Calculated properties

Mg3P2 (No. 206) was studied in r²SCAN, where its net magnetic moment equals 0.00 μB per formula unit.

hexagonal Gd2O3 (P-3m1) was studied in PW91 (remark: other calculations of this phase find no net moment), where its M_tot equals 14.0 μB per formula unit.

Within GGA-PBEsol, La2AlI3 (No. 164) is found to have a magnetic moment of 0.00 μB per formula unit.

SrCo3Sn4O12 (No. 204) was studied in r²SCAN (remark: another spin order may be lower), where its total spin moment per formula unit equals 3.0 μB.

Within r²SCAN, NaB6 (No. 221) is found to have a total magnetic moment per formula unit of 0.00 μB.

Within r²SCAN, LaMnPt2 (R-3m) is found to have a total magnetic moment per formula unit of 0.00 μ_B.

BaBiSb (No. 187) was studied in GGA-PBEsol, where its magnetic moment equals 0.00 μB per formula unit.

Within GGA-PBEsol, Nb9C8 (No. 162) is found to have a M_tot of 0.00 μB per formula unit.

Within r²SCAN, Mn5Ga2C3 (No. 166) (remark: another spin order may be lower) is found to have a M_tot of 11.38 μB per formula unit.

Li3CaMnN3 (R-3) was studied in GGA-PBE, where its net moment equals 0.00 μB/formula unit.

Within WC, CoCu2 (No. 225) (remark: another spin order may be lower) is found to have a total magnetic moment of 1.56 μB per formula unit.

C4H12Br4FeAs (F-43m) was studied in TASK (remark: another spin order may be lower), where its total spin moment equals 5.00 μB per formula unit.

Mn2IrCo2PdGa2 (No. 115) was studied in LAK (remark: another spin order may be lower), where its magnetic moment equals 9.77 μB per formula unit.

Within r²SCAN+D4, Sc2Se3 (No. 166) is found to have a net magnetic moment of 0.00 μB per formula unit.

ScInO3 (R-3) was studied in HSE06, where its net magnetic moment equals 0.00 μB/formula unit.

RbVS2 (No. 166) was studied in r²SCAN+SOC (remark: another spin order may be lower), where its total magnetic moment per formula unit equals 2.00 μ_B.